First-principles data

r2SCAN run on BaYON in Pca21 finished: main component V_zz of the EFG tensor at O = 0.87 ×10²¹ V/m², oxygen electric field gradient (EFG) asymmetry parameter = 0.79, magnitude of C_Q(O) = 0.539 MHz, highest pure quadrupole resonance frequency of oxygen = 0.148 MHz, main component V_zz of the EFG tensor at N = -1.15 ×10²¹ V/m², nitrogen electric field gradient (EFG) asymmetry parameter = 0.95
r2SCAN+U run on Na3Co(CO3)(PO4) in P21 finished: main component V_zz of the EFG tensor at P = 0.34 ×10²¹ V/m², phosphorus electric field gradient (EFG) asymmetry parameter = 0.95
r2SCAN+U run on Ag2Co2GeO6 in C2/m finished: main component V_zz of the EFG tensor at Ag = 10.4 ×10²¹ V/m², silver electric field gradient (EFG) asymmetry parameter = 0.46, main component V_zz of the EFG tensor at Co = -1.25 ×10²¹ V/m², cobalt electric field gradient (EFG) asymmetry parameter = 0.25, magnitude of C_Q(Co) = 12.7 MHz, highest pure quadrupole resonance frequency of cobalt = 2.70 MHz
r2SCAN run on Ca3Ni2 in R-3 finished: main component V_zz of the EFG tensor at Ni = -0.66 ×10²¹ V/m², nickel electric field gradient (EFG) asymmetry parameter = 0.45, magnitude of C_Q(Ni) = 2.59 MHz, highest pure quadrupole resonance frequency of nickel = 1.34 MHz
r2SCAN+U run on CaMn(SeO4)2 in R-3 finished: main component V_zz of the EFG tensor at Ca = -0.79 ×10²¹ V/m², calcium electric field gradient (EFG) asymmetry parameter = 0.00, magnitude of C_Q(Ca) = 0.784 MHz, highest pure quadrupole resonance frequency of calcium = 0.168 MHz, main component V_zz of the EFG tensor at Mn = -1.16 ×10²¹ V/m², manganese electric field gradient (EFG) asymmetry parameter = 0.00
r2SCAN run on YNi2Sb2 in P4/nmm finished: main component V_zz of the EFG tensor at Y = 0.98 ×10²¹ V/m², yttrium electric field gradient (EFG) asymmetry parameter = 0.00
r2SCAN+rVV10 run on C24H26Br2Si2 in P-1 finished: main component V_zz of the EFG tensor at Si = 3.36 ×10²¹ V/m², silicon electric field gradient (EFG) asymmetry parameter = 0.20, main component V_zz of the EFG tensor at Br = 73.5 ×10²¹ V/m², bromine electric field gradient (EFG) asymmetry parameter = 0.13, magnitude of C_Q(Br) = 549 MHz, highest pure quadrupole resonance frequency of bromine = 275 MHz
r2SCAN+rVV10 run on KNaSn2I6 in R3 finished: main component V_zz of the EFG tensor at K = 0.49 ×10²¹ V/m², potassium electric field gradient (EFG) asymmetry parameter = 0.00, magnitude of C_Q(K) = 0.720 MHz, highest pure quadrupole resonance frequency of potassium = 0.360 MHz, main component V_zz of the EFG tensor at Na = 0.082 ×10²¹ V/m², sodium electric field gradient (EFG) asymmetry parameter = 0.00
r2SCAN run on Ba2PdAgAl6 in R-3m finished: main component V_zz of the EFG tensor at Ba = -11.0 ×10²¹ V/m², barium electric field gradient (EFG) asymmetry parameter = 0.00, magnitude of C_Q(Ba) = 62.7 MHz, highest pure quadrupole resonance frequency of barium = 31.3 MHz, main component V_zz of the EFG tensor at Pd = 0.24 ×10²¹ V/m², palladium electric field gradient (EFG) asymmetry parameter = 0.00
r2SCAN run on Ca8InSn2 in C2/m finished: main component V_zz of the EFG tensor at In = 5.99 ×10²¹ V/m², indium electric field gradient (EFG) asymmetry parameter = 0.42, magnitude of C_Q(In) = 112 MHz, highest pure quadrupole resonance frequency of indium = 18.4 MHz, main component V_zz of the EFG tensor at Sn = -3.20 ×10²¹ V/m², tin electric field gradient (EFG) asymmetry parameter = 0.97
r2SCAN run on BaYPd10 in Pmmm finished: main component V_zz of the EFG tensor at Ba = 5.87 ×10²¹ V/m², barium electric field gradient (EFG) asymmetry parameter = 0.37, magnitude of C_Q(Ba) = 33.5 MHz, highest pure quadrupole resonance frequency of barium = 17.1 MHz, main component V_zz of the EFG tensor at Y = 9.04 ×10²¹ V/m², yttrium electric field gradient (EFG) asymmetry parameter = 0.14
r2SCAN run on CsAg(SeO4)2 in C2/m finished: main component V_zz of the EFG tensor at Se = -9.56 ×10²¹ V/m², selenium electric field gradient (EFG) asymmetry parameter = 0.54
r2SCAN run on Ni3CuAl2 in Cmmm finished: main component V_zz of the EFG tensor at Cu = -3.13 ×10²¹ V/m², copper electric field gradient (EFG) asymmetry parameter = 0.26, magnitude of C_Q(Cu) = 16.7 MHz, highest pure quadrupole resonance frequency of copper = 8.42 MHz, main component V_zz of the EFG tensor at Al = 0.42 ×10²¹ V/m², aluminum electric field gradient (EFG) asymmetry parameter = 0.94
r2SCAN run on potassium permanganate in Pnma finished: main component V_zz of the EFG tensor at K = 1.29 ×10²¹ V/m², potassium electric field gradient (EFG) asymmetry parameter = 0.56, magnitude of C_Q(K) = 1.88 MHz, highest pure quadrupole resonance frequency of potassium = 0.990 MHz, main component V_zz of the EFG tensor at Mn = -0.34 ×10²¹ V/m², manganese electric field gradient (EFG) asymmetry parameter = 0.05
r2SCAN run on Ca2Pt4Zn3 in Cmce finished: main component V_zz of the EFG tensor at Ca = 1.11 ×10²¹ V/m², calcium electric field gradient (EFG) asymmetry parameter = 0.14, magnitude of C_Q(Ca) = 1.10 MHz, highest pure quadrupole resonance frequency of calcium = 0.235 MHz
r2SCAN run on BaCaSn2O6 in Pmn21 finished: main component V_zz of the EFG tensor at Ba = -7.17 ×10²¹ V/m², barium electric field gradient (EFG) asymmetry parameter = 0.23, magnitude of C_Q(Ba) = 40.9 MHz, highest pure quadrupole resonance frequency of barium = 20.6 MHz, main component V_zz of the EFG tensor at Ca = -1.51 ×10²¹ V/m², calcium electric field gradient (EFG) asymmetry parameter = 0.29
r2SCAN run on BaIn4Sn2 in Cmmm finished: main component V_zz of the EFG tensor at Ba = 3.81 ×10²¹ V/m², barium electric field gradient (EFG) asymmetry parameter = 0.63, magnitude of C_Q(Ba) = 21.7 MHz, highest pure quadrupole resonance frequency of barium = 11.6 MHz, main component V_zz of the EFG tensor at Sn = 5.48 ×10²¹ V/m², tin electric field gradient (EFG) asymmetry parameter = 0.59
r2SCAN run on BiTiBO5 in C2/c finished: main component V_zz of the EFG tensor at Bi = 38.3 ×10²¹ V/m², bismuth electric field gradient (EFG) asymmetry parameter = 0.58, magnitude of C_Q(Bi) = 391 MHz, highest pure quadrupole resonance frequency of bismuth = 63.4 MHz, main component V_zz of the EFG tensor at Ti = -10.2 ×10²¹ V/m², titanium electric field gradient (EFG) asymmetry parameter = 0.34
r2SCAN run on ordered LiBr0.75Cl0.25 in Pmn21 finished: main component V_zz of the EFG tensor at Cl = -0.25 ×10²¹ V/m², chlorine electric field gradient (EFG) asymmetry parameter = 0.64, magnitude of C_Q(Cl) = 0.496 MHz, highest pure quadrupole resonance frequency of chlorine = 0.264 MHz
r2SCAN run on PrAgAs2 in Pnma finished: main component V_zz of the EFG tensor at Ag = 0.19 ×10²¹ V/m², silver electric field gradient (EFG) asymmetry parameter = 0.24
r2SCAN+rVV10 run on Sr2CaSbN in P4/mmm finished: main component V_zz of the EFG tensor at Sr = -18.8 ×10²¹ V/m², strontium electric field gradient (EFG) asymmetry parameter = 0.04, magnitude of C_Q(Sr) = 139 MHz, highest pure quadrupole resonance frequency of strontium = 23.1 MHz, main component V_zz of the EFG tensor at Ca = -10.7 ×10²¹ V/m², calcium electric field gradient (EFG) asymmetry parameter = 0.00
r2SCAN run on ScNi in Cmcm finished: main component V_zz of the EFG tensor at Sc = -0.57 ×10²¹ V/m², scandium electric field gradient (EFG) asymmetry parameter = 0.95, magnitude of C_Q(Sc) = 3.01 MHz, highest pure quadrupole resonance frequency of scandium = 0.583 MHz, main component V_zz of the EFG tensor at Ni = -4.27 ×10²¹ V/m², nickel electric field gradient (EFG) asymmetry parameter = 0.22
r2SCAN+U run on Fe3OF7 in Cc finished: main component V_zz of the EFG tensor at O = -2.78 ×10²¹ V/m², oxygen electric field gradient (EFG) asymmetry parameter = 0.24, magnitude of C_Q(O) = 1.72 MHz, highest pure quadrupole resonance frequency of oxygen = 0.510 MHz
r2SCAN run on Ba2NiCuZn6 in Fm-3m finished: main component V_zz of the EFG tensor at Ba = 0.00 ×10²¹ V/m², main component V_zz of the EFG tensor at Ni = 0.00 ×10²¹ V/m², main component V_zz of the EFG tensor at Cu = 0.00 ×10²¹ V/m², main component V_zz of the EFG tensor at Zn = -11.1 ×10²¹ V/m², zinc electric field gradient (EFG) asymmetry parameter = 0.00, magnitude of C_Q(Zn) = 32.8 MHz